r²SCAN+D4 predicts that CdZn(OH)4 [P21] has a magnetic moment of 0.00 μB/formula unit.
DFT-r2SCAN predicts that FeEuF6 [R-3] has a total spin moment of 11.00 μB/formula unit.
DFT-PBEsol predicts that Ni2Pt3CoFe2 [Fmm2] (remark: another spin order may be lower) has a magnetic moment per formula unit of 9.53 μB.
r²SCAN+rVV10 gives AgPt5P [P4/mmm] a total magnetic moment of 0.00 μB/formula unit.
optB86b-vdW predicts that CoZn [P-6m2] has a total spin moment of 1.25 μB per formula unit.
DFT (LDA) gives Rh8Fe2TaZrMg4 [I4/mmm] (remark: another spin order may be lower) a magnetic moment per formula unit of 8.49 μB.
DFT-HSE06 gives VRbBr3 [P63/mmc] (remark: other calculations of this phase find no net moment) a magnetic moment per formula unit of 3.0 μB.
DFT-r2SCAN predicts that Ga2CrV3N2 [P3m1] has a magnetic moment per formula unit of 0.00 μB.
r²SCAN+rVV10 gives Ce3InC [Pm-3m] a total magnetic moment of 2.49 μB per formula unit.
MS2 predicts that Ga2Al3MnY3 [P-62m] (remark: another spin order may be lower) has a total magnetic moment of 2.84 μB per formula unit.
DFT-r2SCAN gives Ag3RhHfO5 [C2/m] a total spin moment per formula unit of 0.00 μB.
r²SCAN+rVV10 predicts that Sr3CuFe2O6 [P4/mmm] (remark: another spin order may be lower) has a total magnetic moment of 7.66 μB/formula unit.
r²SCAN+U gives MnF4 (manganese tetrafluoride) [I41md] a magnetic moment per formula unit of 3.0 μB.
DFT-r2SCAN gives Tl2CsCl6 [F-43m] a net moment of 1.00 μB/formula unit.
r²SCAN+U predicts that Fe4Ba4O11 [P1] has a magnetic moment per formula unit of 0.00 μB.
PBEsol+SOC predicts that Zn2Au3Ti [P4/mmm] (remark: other calculations of this phase find no net moment) has a total spin moment of 0.75 μB per formula unit.
DFT-PBEsol gives Al3ZnEu [F222] (remark: another spin order may be lower) a magnetic moment per formula unit of 6.89 μB.
r²SCAN+U gives TiMg4O5 [P2/c] (remark: the magnetic order is undecided) a magnetic moment per formula unit of 0.00 μB.
DFT-r2SCAN predicts that TiMn3Se6 [R3] has a total spin moment of 13.0 μB per formula unit.
MS2 predicts that MnSiO3 [P21/c] (remark: in its own antiferromagnetic order) has a net moment per formula unit of 0.00 μB.
DFT-r2SCAN predicts that ScZr2Ir4Zn [R-3m] has a total magnetic moment per formula unit of 0.90 μB.
DFT-r2SCAN predicts that NbO-type rhenium mononitride has a magnetic moment per formula unit of 0.00 μB.
DFT-HSE06 gives TiNiCa3O6 [R-3c] a net moment per formula unit of 2.00 μB.
DFT-r2SCAN gives antiperovskite RhFe3N [Pm-3m] a total spin moment of 9.61 μB per formula unit.